Calculated properties

Formula & Symmetry & Case & experiment & Theory & Remark & Result \\
\hline
monoclinic KAgMnBr$_4$ & P2$_1$/m & - & - & r2SCAN+U+rVV10 & - & main component V$_{zz}$ of the EFG tensor at Mn 2.58 ×10²¹ V/m²; asymmetry parameter of the electric field gradient at Mn 0.76; Mn NQCC (absolute value) 20.6 MHz; highest NQR transition frequency for Mn 5.67 MHz \\
tetragonal Pd$_{12}$ZnBi$_3$ & P4/mmm & - & - & r²SCAN & - & unscreened free-electron (Drude) plasma energy 2.36 eV; minimum unscreened ħω_p over polarizations 1.72 eV; −ε′/ε″ (633 nm) 0.07; total solar absorptance of an opaque surface 36 %; T$_{vis}$ of a 10 nm film 13 %; hyperbolic bandwidth 0.00 eV \\
rhombohedral Mg$_3$Zr$_2$ & R-3m & biaxial ε$_∥$ = +2%, (0001) plane & - & PET-MAD-S 1.6 (machine-learned potential) & - & lowest q = 0 optical phonon frequency ν$_{opt}$ (minus sign if imaginary) 58.66 cm^-1 \\
crystalline Ag$_3$W–Al$_2$O$_3$ interface, with 2 O/nm² at the interface & - & - & - & r²SCAN & a learned potential made the glass & work function of the separated electrode 4.914 eV; work per unit area to separate the interface without relaxation 2.245 J m-2 \\
monoclinic Sr$_3$In$_2$Si$_4$ & C2/m & - & - & r²SCAN & - & interband part of Im ε(ω) at a photon energy of 0.5 eV 15; interband part of Im ε(ω) at a photon energy of 0.75 eV 8.0; interband part of Im ε(ω) at a photon energy of 1 eV 7.2; interband part of Im ε(ω) at a photon energy of 1.25 eV 14; interband part of Im ε(ω) at a photon energy of 1.5 eV 18; interband part of Im ε(ω) at a photon energy of 2 eV 18 \\
orthorhombic Cs$_2$Mg$_3$Te$_4$ & Ibam & - & - & r2SCANh & - & ion-clamped dielectric constant 4.29; lowest zone-centre optical mode frequency 36 cm^-1; wavenumber of the highest vibrational mode at the Brillouin zone center with TO–LO splitting 308 cm^-1 \\
rhombohedral ErHCl & R-3m & - & - & HSE & - & ratio of a-axis electrical conductivity to relaxation time at 300 K without doping 71 ×10¹⁸ per Ω m s; ratio of a-axis electrical conductivity to relaxation time at 600 K without doping 74 ×10¹⁸ per Ω m s; ratio of a-axis electrical conductivity to relaxation time at 900 K without doping 77 ×10¹⁸ per Ω m s; intrinsic electrical conductivity in the c direction divided by the relaxation time at 300 K 3.4 ×10¹⁸ per Ω m s; intrinsic electrical conductivity in the c direction divided by the relaxation time at 600 K 2.6 ×10¹⁸ per Ω m s; intrinsic electrical conductivity in the c direction divided by the relaxation time at 900 K 2.1 ×10¹⁸ per Ω m s \\
ZrOs/AlGaN$_2$(0001) & - & - & - & r2SCAN with HSE06 band edges & this method failed its lab check & Φ$_{Bn}$ 1.39 eV; Φ$_{Bp}$ 2.79 eV \\
triclinic C$_2$H$_8$Cl$_2$N$_4$Te$_2$Zn & P-1 & - & - & optB88-vdW & doubtful: it includes the strain energy of another functional's geometry & E$_{form}$ -0.31 eV atom⁻¹ \\
monoclinic SrY$_2$F$_8$ & C2/m & -0.5% [001] uniaxial strain & - & GGA-PBEsol & - & mean atomic volume 13.0 Å³ per atom \\
Rb2LaScS4 & P2/m & - & - & r2SCAN+rVV10 shifted to the HSE06 gap & - & static refractive index n(0) 2.20; ion-clamped dielectric constant 4.84; refractive index at 589 nm 2.32; birefringence Δn at long wavelengths 0.121; Δn at 589 nm 0.160; Abbe coefficient 12 \\
rhombohedral CaCN$_2$ & R-3m & phosphorus on the nitrogen site (PN) & - & r2SCAN with HSE06 band edges & further charges may be stable & PL FWHM (300 K, electron capture, initial charge +1) 0.59 eV \\
triclinic C11H11AgN2O3S & #2 & - & - & r2SCAN+rVV10 & - & average Bader volume per Ag atom 20.7 Å3; average Bader volume per C atom 10.1 Å3; average Bader volume per O atom 17.0 Å3; average Bader volume per N atom 12.5 Å3; average Bader volume per H atom 6.2 Å3; average Bader volume per S atom 5.0 Å3 \\
V6WCo & Pm-3 & - & - & r²SCAN & - & real part ε$_1$ of the complex permittivity for 633 nm light -9.2; imaginary part of the dielectric function at 633 nm 33 \\
β-GaS & - & - & - & rev-vdW-DF2 & - & net magnetization 0.00 μB per atom \\
tetragonal ScB$_3$As$_4$ & P-4m2 & - & - & PET-MAD-S 1.6 (machine-learned potential) & - & lowest q = 0 optical phonon frequency ν$_{opt}$ (minus sign if imaginary) 43.33 cm^-1 \\
Sr2ZnBiP & P21/m & - & - & r2SCAN+rVV10 & - & root mean square displacement (RMSD) of Sr along the crystallographic a axis at 298 K 0.132 angstrom; rms displacement of Sr along the b axis at 298 K 0.105 angstrom; rms displacement of Sr along c at 298 K 0.110 angstrom; root mean square displacement (RMSD) of Zn along the crystallographic a axis at 298 K 0.111 angstrom; rms displacement of Zn along the b axis at 298 K 0.118 angstrom; rms displacement of Zn along c at 298 K 0.135 angstrom \\
trigonal NiFeIrO$_6$ & P-31c & - & - & r2SCAN+U & - & ω$_p$ 1.60 eV; rms electron group velocity at E$_F$ 1.69 ×10⁵ m/s; ρ·λ 33.6 ×10⁻¹⁶ Ω m²; smallest principal plasma frequency 1.60 eV; plasma frequency along the direction where it is highest 1.61 eV; resistivity × MFP along the best axis 32.8 ×10⁻¹⁶ Ω m² \\
MnPS3 & P-31m & at 600 K & - & r2SCAN+rVV10 & - & median group velocity of heat-carrying phonons along the direction of lowest thermal conductivity 2.0 km/s; τ$_{median}$ of heat carriers along the axis of smallest κ 14 ps \\
NiInGaF6 & P312 & - & - & r2SCAN+U & - & E$_{form}$ -2.46 eV atom⁻¹ \\
Rb2PdF6 & P-3m1 & - & - & HSE & - & lowest q = 0 optical phonon frequency ν$_{opt}$ (minus sign if imaginary) 56.24 cm^-1 \\
Sr3Ge2B6O16 & P-1 & Be on B's site, site 2i at 0.27 0.74 0.3 & - & HSE & further charges may be stable & E(0/−1) - E$_{VBM}$ 1.11 eV; E$_{CBM}$ - E(0/−1) 5.50 eV \\
orthorhombic MoFe$_6$Al$_5$ & Immm & - & - & r²SCAN & - & relative change in magnetic moment per unit volumetric strain, (dM/M)/(dV/V) 2.06; inverse volume compressibility 120 GPa \\
hexagonal TlSb$_2$ & P6/mmm & - & - & r²SCAN & - & electronic density of states near the Fermi level (within about 0.4 eV) 0.481 states/eV per atom \\
monoclinic SbAs$_3$Te$_6$ & Cm & light: sun, lifetime: 1, gap: HSE06, bands: semilocal & - & a photovoltaic cell's simulation (drift-diffusion, with HSE06's gap and AMSET on r2SCAN's bands) & - & η$_{cell}$ under solar irradiation 0.529 %; open-circuit photovoltage under sunlight 0.03 V; short-circuit current density J$_{sc}$ normalized to solar irradiance 565 mA/W; J–V curve fill factor under solar irradiation 29 % \\
wurtzite InAs & P63mc & -1% uniaxial strain along [11-20] & unstrained InAs (cubic, F-43m): density 5.667 g/cm³ (300 K); unstrained InAs (wurtzite, P63mc): a = 4.274 Å & r²SCAN & - & unit-cell edge length a 4.312 angstrom; lattice parameter c 7.094 angstrom; density ρ 5.555 g/cm3; mean nearest-neighbour (NN) spacing 2.636 angstrom; shortest As–X distance (X in the first shell) 2.636 angstrom; longest As–X distance (X = first-shell neighbor) 2.650 angstrom \\
tetragonal Pb$_5$Ge$_3$O$_8$ & I4mm & - & - & r²SCAN & - & m$_e$* 0.36 m_e \\
YFe2Si2 & I4/mmm & - & - & r²SCAN & - & elastic stiffness constant C$_{11}$ 194 GPa; elastic stiffness constant C$_{12}$ 108 GPa; elastic stiffness constant C$_{13}$ 80.8 GPa; elastic stiffness constant C$_{33}$ 248 GPa; elastic stiffness constant C$_{44}$ 78.1 GPa; elastic stiffness constant C$_{66}$ 100 GPa \\
orthorhombic Na$_2$PtO$_2$ & Immm & n-type conduction & - & r2SCAN + spin-orbit coupling & - & max. power factor/τ (T = 300 K) 25 ×10¹⁰ W/(m K² s); max. power factor/τ (T = 600 K) 64 ×10¹⁰ W/(m K² s); max. power factor/τ (T = 900 K) 90 ×10¹⁰ W/(m K² s) \\
La2Si2O7 & P1 & interstitial Si & - & r2SCAN with HSE06 band edges & further charges may be stable & E(+4/+2) - E$_{VBM}$ 3.46 eV; E$_{CBM}$ - E(+4/+2) 2.70 eV; E(+2/+1) - E$_{VBM}$ 4.55 eV; E$_{CBM}$ - E(+2/+1) 1.61 eV; E(+1/0) - E$_{VBM}$ 4.67 eV; E$_{CBM}$ - E(+1/0) 1.49 eV \\
Zn$_3$P$_2$(100) [P4$_2$/nmc] on InP(110) [F-43m], lattice match 2 & - & - & - & r2SCAN+rVV10 with HSE06 band edges & - & valence band offset E$_v$(Zn$_3$P$_2$) − E$_v$(InP) 0.428 eV; conduction band offset E$_c$(Zn$_3$P$_2$) − E$_c$(InP) 0.217 eV \\
tetragonal CaZnAl$_3$ & I-4m2 & - & - & r²SCAN & - & interband part of Im ε(ω) at a photon energy of 3 eV 21; interband part of Im ε(ω) at a photon energy of 5 eV 4.3 \\